Computed values

formula & space group & case & functional & remark & result \\
\hline
MgSrF$_4$ & No. 36 & F vacancy ($\mathrm{V_{F}}$), Wyckoff site 4a, (x, y, z) = (0, 0.47, 0.39), atomic chemical potentials minimizing the defect formation energy & r²SCAN with HSE06 band edges & - & formation energy with Fermi level at valence band top (charge +1) -6.37 eV; formation energy with Fermi level at valence band top (charge 0) 1.30 eV; formation energy with Fermi level at valence band top (charge -1) 9.24 eV \\
CaTe$_2$O$_5$ & No. 14 & O-site C ($\mathrm{C_{O}}$), lattice site 4e (0.48, 0.61, 0.09), growth environment where the defect forms most readily & r²SCAN with HSE06 band edges & further charges may be stable & formation energy with Fermi level at valence band top (charge +1) 2.55 eV; formation energy with Fermi level at valence band top (charge 0) 5.21 eV; formation energy with Fermi level at valence band top (charge -1) 8.44 eV \\
SrZn$_2$As$_2$O$_8$ & No. 14 & O vacancy ($\mathrm{V_{O}}$), lattice site 4e (0.06, 0.63, 0.62), growth environment where the defect forms most readily & r²SCAN with HSE06 band edges & further charges may be stable & formation energy with Fermi level at valence band top (charge +2) -2.69 eV; formation energy with Fermi level at valence band top (charge +1) -0.50 eV; formation energy with Fermi level at valence band top (charge 0) 0.96 eV \\
InZn$_3$CuS$_5$ & No. 1 & Zn vacancy ($\mathrm{V_{Zn}}$), Wyckoff site 1a, (x, y, z) = (0.99, 0.4, 0.79), atomic chemical potentials minimizing the defect formation energy & r²SCAN with HSE06 band edges & further charges may be stable & formation energy with Fermi level at valence band top (charge +2) 2.60 eV; formation energy with Fermi level at valence band top (charge +1) 3.05 eV; formation energy with Fermi level at valence band top (charge 0) 2.10 eV; formation energy with Fermi level at valence band top (charge -1) 2.11 eV; formation energy with Fermi level at valence band top (charge -2) 2.89 eV \\
Al$_2$Y$_4$O$_9$ & No. 14 & Al-site Si ($\mathrm{Si_{Al}}$), lattice site 4e (0.22, 0.18, 0.63), growth environment where the defect forms most readily & r²SCAN with HSE06 band edges & further charges may be stable & formation energy with Fermi level at valence band top (charge +1) -4.46 eV \\
AlHg$_2$CuTe$_4$ & No. 31 & Hg-site Li ($\mathrm{Li_{Hg}}$), growth conditions giving the lowest defect formation energy & r²SCAN+rVV10 with HSE06 band edges & - & formation energy with Fermi level at valence band top (charge 0) 0.46 eV; formation energy with Fermi level at valence band top (charge -1) 0.49 eV \\
Al$_2$CaTe$_4$ & No. 125 & Ca-site Li ($\mathrm{Li_{Ca}}$), growth conditions giving the lowest defect formation energy & r²SCAN+rVV10 with HSE06 band edges & - & formation energy with Fermi level at valence band top (charge 0) 1.30 eV; formation energy with Fermi level at valence band top (charge -1) 1.34 eV \\
BaZnAsF & P4/nmm & F vacancy, in the growth that favours it most & r²SCAN with HSE06 band edges & - & formation energy with Fermi level at valence band top (charge +1) -0.31 eV; formation energy with Fermi level at valence band top (charge 0) 0.69 eV \\
InTa(PO4)2(SO4) & Cc & In on Ta's site, in the growth that favours it most & r²SCAN with HSE06 band edges & further charges may be stable & formation energy with Fermi level at valence band top (charge -1) 3.48 eV; formation energy with Fermi level at valence band top (charge -2) 5.77 eV \\
Ti$_4$BaO$_9$ & No. 59 & O-site Cl ($\mathrm{Cl_{O}}$), lattice site 4e (0.25, 0.6, 0.94), growth environment where the defect forms most readily & r²SCAN with HSE06 band edges & further charges may be stable & formation energy with Fermi level at valence band top (charge 0) 2.36 eV \\
Ga$_2$CaSe$_4$ & No. 70 & Ga-on-Se antisite ($\mathrm{Ga_{Se}}$), Wyckoff site 32h, x = 0.0, y = 0.09, z = 0.25, growth conditions giving the lowest defect formation energy & r²SCAN with HSE06 band edges & further charges may be stable & formation energy with Fermi level at valence band top (charge -3) 10.52 eV \\
scheelite-type VScO$_4$ & No. 88 & vanadium-on-Sc antisite, growth conditions giving the lowest defect formation energy & r²SCAN with HSE06 band edges & - & formation energy with Fermi level at valence band top (charge +2) -2.61 eV; formation energy with Fermi level at valence band top (charge +1) -1.09 eV; formation energy with Fermi level at valence band top (charge 0) 1.06 eV; formation energy with Fermi level at valence band top (charge -1) 4.38 eV \\
TiBa$_2$S$_4$ & No. 62 & Ti-site Ta ($\mathrm{Ta_{Ti}}$), growth conditions giving the lowest defect formation energy & r²SCAN+rVV10 with HSE06 band edges & further charges may be stable & formation energy with Fermi level at valence band top (charge +1) -1.39 eV; formation energy with Fermi level at valence band top (charge 0) 1.22 eV \\
MgCu$_2$O$_4$ & No. 88 & Cu-on-Mg antisite ($\mathrm{Cu_{Mg}}$), at the chemical potentials of the host's decomposition phases & r²SCAN with HSE06 band edges & - & formation energy with Fermi level at valence band top (charge -1) 2.87 eV \\
AgBO$_2$ & No. 9 & O-site C ($\mathrm{C_{O}}$), 4a site at x = 0.26, y = 0.14, z = 0.73, in equilibrium with the competing phases the host would decompose into & r²SCAN with HSE06 band edges & - & formation energy with Fermi level at valence band top (charge -2) 13.11 eV \\
Si$_2$ON$_2$ & No. 36 & O-site C ($\mathrm{C_{O}}$), growth conditions giving the lowest defect formation energy & r²SCAN with HSE06 band edges & - & formation energy with Fermi level at valence band top (charge +2) 2.84 eV; formation energy with Fermi level at valence band top (charge +1) 3.31 eV; formation energy with Fermi level at valence band top (charge 0) 3.83 eV; formation energy with Fermi level at valence band top (charge -1) 7.30 eV; formation energy with Fermi level at valence band top (charge -2) 12.27 eV \\